Calculated properties

r2SCAN+rVV10 gives trigonal Bi3LaY2 (space group P-3m1, trigonal) an imaginary part of the interband dielectric function at 3 eV of 13 and an imaginary part of the interband dielectric function at 5 eV of 9.0. r2SCAN gives Sc5HfAl4 (space group P4/mmm) an imaginary part of the interband dielectric function at 3 eV of 15 and an imaginary part of the interband dielectric function at 5 eV of 6.0. r2SCAN predicts that orthorhombic AuMg5Y6 (space group Cmmm, orthorhombic) has an imaginary part of the interband dielectric function at 0.5 eV of 49, an imaginary part of the interband dielectric function at 0.75 eV of 31, an imaginary part of the interband dielectric function at 1 eV of 22, an imaginary part of the interband dielectric function at 1.25 eV of 19, an imaginary part of the interband dielectric function at 1.5 eV of 19 and an imaginary part of the interband dielectric function at 2 eV of 17. r2SCAN gives monoclinic Cu3La2Ni2 (space group C2/m, monoclinic) an imaginary part of the interband dielectric function at 3 eV of 13 and an imaginary part of the interband dielectric function at 5 eV of 5.1. r2SCAN predicts that tetragonal InPd2Ti2 (space group P4_2/mnm, tetragonal) has an imaginary part of the interband dielectric function at 3 eV of 12 and an imaginary part of the interband dielectric function at 5 eV of 11. r2SCAN gives Sc2Hf2Sn2N (space group I4/mmm) an imaginary part of the interband dielectric function at 3 eV of 12 and an imaginary part of the interband dielectric function at 5 eV of 8.9. r2SCAN gives monoclinic Co2Hf3Zr4 (space group C2/m, monoclinic) an imaginary part of the interband dielectric function at 0.5 eV of 90, an imaginary part of the interband dielectric function at 0.75 eV of 55, an imaginary part of the interband dielectric function at 1 eV of 36, an imaginary part of the interband dielectric function at 1.25 eV of 30, an imaginary part of the interband dielectric function at 1.5 eV of 28 and an imaginary part of the interband dielectric function at 2 eV of 22. r2SCAN gives cubic Al2Co (space group Fd-3m, cubic) an imaginary part of the interband dielectric function at 0.5 eV of 19, an imaginary part of the interband dielectric function at 0.75 eV of 6.3, an imaginary part of the interband dielectric function at 1 eV of 20, an imaginary part of the interband dielectric function at 1.25 eV of 36, an imaginary part of the interband dielectric function at 1.5 eV of 32 and an imaginary part of the interband dielectric function at 2 eV of 18. r2SCAN predicts that orthorhombic CdPt3 (space group Cmmm, orthorhombic) has an imaginary part of the interband dielectric function at 0.5 eV of 82, an imaginary part of the interband dielectric function at 0.75 eV of 53, an imaginary part of the interband dielectric function at 1 eV of 37, an imaginary part of the interband dielectric function at 1.25 eV of 26, an imaginary part of the interband dielectric function at 1.5 eV of 20 and an imaginary part of the interband dielectric function at 2 eV of 18. r2SCAN predicts that Mg6Pt2Ag (space group P-3m1) has an imaginary part of the interband dielectric function at 3 eV of 7.9 and an imaginary part of the interband dielectric function at 5 eV of 3.8. r2SCAN gives Nb14WIr (space group Cmmm) an imaginary part of the interband dielectric function at 3 eV of 19 and an imaginary part of the interband dielectric function at 5 eV of 20. r2SCAN predicts that ZrSb (space group P213) has an imaginary part of the interband dielectric function at 3 eV of 14 and an imaginary part of the interband dielectric function at 5 eV of 15. r2SCAN predicts that orthorhombic Ge3NiY2 (space group Pmm2, orthorhombic) has an imaginary part of the interband dielectric function at 0.5 eV of 32, an imaginary part of the interband dielectric function at 0.75 eV of 34, an imaginary part of the interband dielectric function at 1 eV of 27, an imaginary part of the interband dielectric function at 1.25 eV of 26, an imaginary part of the interband dielectric function at 1.5 eV of 29 and an imaginary part of the interband dielectric function at 2 eV of 16. r2SCAN predicts that Pt5SnGe (space group P4/mmm) has an imaginary part of the interband dielectric function at 0.5 eV of 11, an imaginary part of the interband dielectric function at 0.75 eV of 14, an imaginary part of the interband dielectric function at 1 eV of 18, an imaginary part of the interband dielectric function at 1.25 eV of 60, an imaginary part of the interband dielectric function at 1.5 eV of 57 and an imaginary part of the interband dielectric function at 2 eV of 31. r2SCAN predicts that hexagonal Hf6PSn2 (space group P-62m, hexagonal) has an imaginary part of the interband dielectric function at 0.5 eV of 46, an imaginary part of the interband dielectric function at 0.75 eV of 36, an imaginary part of the interband dielectric function at 1 eV of 35, an imaginary part of the interband dielectric function at 1.25 eV of 32, an imaginary part of the interband dielectric function at 1.5 eV of 30 and an imaginary part of the interband dielectric function at 2 eV of 23. r2SCAN predicts that orthorhombic Ca3InMg2 (space group Cmmm, orthorhombic) has an imaginary part of the interband dielectric function at 3 eV of 5.6 and an imaginary part of the interband dielectric function at 5 eV of 2.1. r2SCAN gives monoclinic InNZr3 (space group C2/m, monoclinic) an imaginary part of the interband dielectric function at 0.5 eV of 59, an imaginary part of the interband dielectric function at 0.75 eV of 38, an imaginary part of the interband dielectric function at 1 eV of 32, an imaginary part of the interband dielectric function at 1.25 eV of 29, an imaginary part of the interband dielectric function at 1.5 eV of 25 and an imaginary part of the interband dielectric function at 2 eV of 20. r2SCAN predicts that TiVGeN (space group P-3m1) has an imaginary part of the interband dielectric function at 0.5 eV of 91, an imaginary part of the interband dielectric function at 0.75 eV of 62, an imaginary part of the interband dielectric function at 1 eV of 36, an imaginary part of the interband dielectric function at 1.25 eV of 31, an imaginary part of the interband dielectric function at 1.5 eV of 26 and an imaginary part of the interband dielectric function at 2 eV of 21. r2SCAN gives tetragonal Al4AuRh3 (space group P4/mmm, tetragonal) an imaginary part of the interband dielectric function at 0.5 eV of 38, an imaginary part of the interband dielectric function at 0.75 eV of 36, an imaginary part of the interband dielectric function at 1 eV of 35, an imaginary part of the interband dielectric function at 1.25 eV of 29, an imaginary part of the interband dielectric function at 1.5 eV of 21 and an imaginary part of the interband dielectric function at 2 eV of 13. r2SCAN predicts that orthorhombic NiPdRhTa (space group Pmmm, orthorhombic) has an imaginary part of the interband dielectric function at 3 eV of 32 and an imaginary part of the interband dielectric function at 5 eV of 7.5. r2SCAN predicts that monoclinic GeS2Se3Y6 (space group C2/m, monoclinic) has an imaginary part of the interband dielectric function at 3 eV of 4.7 and an imaginary part of the interband dielectric function at 5 eV of 5.8. r2SCAN gives hexagonal Pd2Pt3Sr (space group P6/mmm, hexagonal) an imaginary part of the interband dielectric function at 0.5 eV of 86, an imaginary part of the interband dielectric function at 0.75 eV of 32, an imaginary part of the interband dielectric function at 1 eV of 42, an imaginary part of the interband dielectric function at 1.25 eV of 37, an imaginary part of the interband dielectric function at 1.5 eV of 27 and an imaginary part of the interband dielectric function at 2 eV of 21. r2SCAN gives tetragonal AlCu2InPd2Ti2 (space group P-4m2, tetragonal) an imaginary part of the interband dielectric function at 0.5 eV of 20, an imaginary part of the interband dielectric function at 0.75 eV of 31, an imaginary part of the interband dielectric function at 1 eV of 44, an imaginary part of the interband dielectric function at 1.25 eV of 31, an imaginary part of the interband dielectric function at 1.5 eV of 21 and an imaginary part of the interband dielectric function at 2 eV of 14. r2SCAN gives monoclinic ordered Ta0.4Nb0.6 (space group C2/m, monoclinic) an imaginary part of the interband dielectric function at 3 eV of 19 and an imaginary part of the interband dielectric function at 5 eV of 22. r2SCAN predicts that Sr2Pt6SnSi (space group C2/m) has an imaginary part of the interband dielectric function at 0.5 eV of 45, an imaginary part of the interband dielectric function at 0.75 eV of 40, an imaginary part of the interband dielectric function at 1 eV of 33, an imaginary part of the interband dielectric function at 1.25 eV of 25, an imaginary part of the interband dielectric function at 1.5 eV of 21 and an imaginary part of the interband dielectric function at 2 eV of 18. r2SCAN predicts that tetragonal Ir3Sc4Zn (space group I4/mmm, tetragonal) has an imaginary part of the interband dielectric function at 3 eV of 8.9 and an imaginary part of the interband dielectric function at 5 eV of 16. r2SCAN predicts that Ti4Fe5Al (space group P4/mmm) has an imaginary part of the interband dielectric function at 0.5 eV of 23, an imaginary part of the interband dielectric function at 0.75 eV of 12, an imaginary part of the interband dielectric function at 1 eV of 8.9, an imaginary part of the interband dielectric function at 1.25 eV of 19, an imaginary part of the interband dielectric function at 1.5 eV of 25 and an imaginary part of the interband dielectric function at 2 eV of 33. r2SCAN predicts that monoclinic HfMg2N6Zr3 (space group C2/m, monoclinic) has an imaginary part of the interband dielectric function at 0.5 eV of 7.2, an imaginary part of the interband dielectric function at 0.75 eV of 1.7, an imaginary part of the interband dielectric function at 1 eV of 1.6, an imaginary part of the interband dielectric function at 1.25 eV of 1.8, an imaginary part of the interband dielectric function at 1.5 eV of 1.4 and an imaginary part of the interband dielectric function at 2 eV of 0.82. r2SCAN+rVV10 predicts that Ba2Pt3AgBi4 (space group P-4m2) has an imaginary part of the interband dielectric function at 0.5 eV of 57, an imaginary part of the interband dielectric function at 0.75 eV of 37, an imaginary part of the interband dielectric function at 1 eV of 24, an imaginary part of the interband dielectric function at 1.25 eV of 22, an imaginary part of the interband dielectric function at 1.5 eV of 19 and an imaginary part of the interband dielectric function at 2 eV of 10. r2SCAN gives Co3CdN (space group Pm-3m) an imaginary part of the interband dielectric function at 0.5 eV of 9.8, an imaginary part of the interband dielectric function at 0.75 eV of 17, an imaginary part of the interband dielectric function at 1 eV of 21, an imaginary part of the interband dielectric function at 1.25 eV of 28, an imaginary part of the interband dielectric function at 1.5 eV of 26 and an imaginary part of the interband dielectric function at 2 eV of 18. r2SCAN gives Y6AgAl5 (space group Cmmm) an imaginary part of the interband dielectric function at 0.5 eV of 20, an imaginary part of the interband dielectric function at 0.75 eV of 12, an imaginary part of the interband dielectric function at 1 eV of 17, an imaginary part of the interband dielectric function at 1.25 eV of 25, an imaginary part of the interband dielectric function at 1.5 eV of 35 and an imaginary part of the interband dielectric function at 2 eV of 27. r2SCAN gives tetragonal AgCoZr2 (space group P4/mmm, tetragonal) an imaginary part of the interband dielectric function at 0.5 eV of 98, an imaginary part of the interband dielectric function at 0.75 eV of 70, an imaginary part of the interband dielectric function at 1 eV of 41, an imaginary part of the interband dielectric function at 1.25 eV of 22, an imaginary part of the interband dielectric function at 1.5 eV of 17 and an imaginary part of the interband dielectric function at 2 eV of 15.